First-principles data

monoclinic Cl2 Sn1 [No. 12] ((100)-plane biaxial strain: +1.2%) was studied in rVV10 (remark: without LO-TO splitting), where its highest-frequency Γ mode without LO–TO splitting equals 225 cm⁻¹.

tetragonal Ge1 Mn1 Ru1 Ti1 [No. 119] was studied in r2SCAN, where its magnetic moment per atom equals 0.0 Bohr magnetons per atom.

monoclinic Br3 Si1 [No. 12] was studied in r²SCAN+rVV10, where its average QTAIM charge of Si equals 2.01 e and its average QTAIM charge of Br equals -0.67 e.

Within r²SCAN with HSE06 band edges, the S self-interstitial (S<sub>i</sub>) in tetragonal In1 P1 S4 [No. 82] (growth conditions giving the lowest defect formation energy) is found to have a midgap formation energy of 1.01 eV.

Y2RhAs [Amm2] was studied in r2SCAN, where its elastic stiffness constant C<sub>11</sub> equals 146 GPa, its elastic stiffness constant C<sub>12</sub> equals 80.7 GPa, its elastic stiffness constant C<sub>13</sub> equals 77.0 GPa, its elastic stiffness constant C<sub>22</sub> equals 163 GPa, its elastic stiffness constant C<sub>23</sub> equals 56.0 GPa and its elastic stiffness constant C<sub>33</sub> equals 158 GPa.

tetragonal Ga2 Mn1 Ti1 [No. 139] was studied in r2SCAN, where its bulk modulus equals 97 GPa.

monoclinic Bi2 O2 S3 Sr2 [No. 12] was studied in r2SCAN, where its min. optical phonon freq. at Γ (imag. as negative) equals 50.58 cm⁻¹, its average electronic part of the relative permittivity equals 7.031 and its polarization-averaged long-wavelength refractive index equals 2.652.

Within G0W0 from r²SCAN, triclinic Al1 Cu5 Pt4 [No. 2] is found to have an excited-electron lifetime at 2 eV from one-shot GW of 13.0 fs, an inelastic mean free path (IMFP) of 2 eV electrons from G₀W₀ of 11.4 nm, an inelastic mean free path (IMFP) of 5 eV electrons from G₀W₀ of 2.3 nm, a quasihole lifetime at 2 eV from one-shot GW of 4.3 fs and an inelastic mean free path (IMFP) of 2 eV holes from G₀W₀ of 0.5 nm.

rhombohedral Mn1 V1 Zr2 [No. 166] was studied in optB86b-vdW (remark: doubtful: it includes the strain energy of another functional's geometry), where its E<sub>f</sub> equals 0.1 eV atom⁻¹.

Within r2SCAN, hexagonal Pb3 Si1 Zr5 [No. 193] is found to have a CIELAB lightness of 76, a CIELAB a* of 0.00, a b* (CIELAB color) of 5 and a CIE 1976 a,b chroma of 5.

orthorhombic Be6 O8 Si1 [No. 31] was studied in r2SCAN, where its E<sub>f</sub> equals -2.9 eV atom⁻¹.

Within r2SCAN, monoclinic Bi2 F2 O9 Rb2 Se3 [No. 8] is found to have an E<sub>f</sub> of -1.5 eV atom⁻¹.

A F-on-S substitution (F<sub>S</sub>) in orthorhombic C1 Cs1 N1 S1 [No. 62] was studied in HSE06, where its transition level (+/−) above E<sub>v</sub> equals 1.64 eV and its transition level (+/−) below E<sub>c</sub> equals 3.81 eV.

Fm-3m Mg2Sn(110) on Aea2 Si2CN4(100), fit 2 was studied in r²SCAN+rVV10 with HSE06 band edges, where its band offset VBM(Mg<sub>2</sub>Sn) − VBM(Si<sub>2</sub>CN<sub>4</sub>) equals 2.99 eV and its band offset CBM(Mg<sub>2</sub>Sn) − CBM(Si<sub>2</sub>CN<sub>4</sub>) equals -2.73 eV.

P-type transport in hexagonal Ag1 La3 S7 Sn1 [No. 173] was studied in r²SCAN+SOC, where its (PF/τ)_max (300 K) equals 7.9 ×10¹⁰ W/(m K² s), its (PF/τ)_max (600 K) equals 14 ×10¹⁰ W/(m K² s) and its (PF/τ)_max (900 K) equals 15 ×10¹⁰ W/(m K² s).

Within r2SCAN, triclinic Ga2 O5 P1 [No. 2] (evaluated at temperature T = 300 K) is found to have a phonon frequency below which 50% of the heat is carried for a grain size of 100 nm of 111 cm⁻¹ and a phonon frequency below which 90% of the heat is carried for a grain size of 100 nm of 373 cm⁻¹.

Within r2SCAN, the P 2p photoelectron line of C2H3O7PU [P2_1/c] (reference: CoP, in space group 62) is found to have a core-level binding energy referenced to the VBM of 130.81 eV, a binding energy shift ΔE<sub>B</sub> of 1.31 eV, an initial-state contribution to the core-level shift of -1.23 eV and a final-state relaxation component of ΔBE of 2.54 eV.

Within strained cells' stresses (r²SCAN), rhombohedral Ga3 In1 O6 [No. 148] (temperature: 300, bands: hse06, carriers: electrons, doping: 19) is found to have an AMSET input longitudinal modulus of 333 GPa.

Ga on Sn's site in Nb2NiRuSn2 [I-42d] (in the growth that favours it most) was studied in r²SCAN with HSE06 band edges, where its midgap formation energy equals 0.95 eV.

trigonal Ir1 P2 Rh1 Sr1 [No. 154] was studied in r2SCAN, where its valence-band hole effective mass within the ab plane equals 1.2 mₑ and its effective mass of holes in the c direction equals 0.52 mₑ.

Within r²SCAN+U, h-MnInO<sub>3</sub> [No. 185] is found to have an electron DOS mass m<sub>de</sub> of 0.63 mₑ, an effective DOS N<sub>c</sub> (T = 300 K) of 1.3e+19 cm^-3, a ΔE to next CB (same spin) of 0.00 eV, a spin splitting between the conduction band edges of 0.61 eV, a m<sub>h</sub>* of 7.8 mₑ and a hole DOS effective mass of 8.4 mₑ.

GaAlBr4 [Pnna] was studied in r²SCAN+rVV10, where its mean Bader atomic volume of gallium equals 24.5 Å3, its mean Bader atomic volume of aluminum equals 5.3 Å3 and its mean Bader atomic volume of bromine equals 38.4 Å3.

LaCu2 on c-BN(110) was studied in r²SCAN with HSE06 band edges (remark: this method failed its lab check), where its n-type Schottky barrier equals 2.30 eV and its p-type Schottky barrier equals 3.48 eV.

monoclinic As1 Pb1 [No. 12] (uniaxial strain ∥ [001]: -3%) was studied in rev-vdW-DF2, where its V/N equals 30 Å³/atom.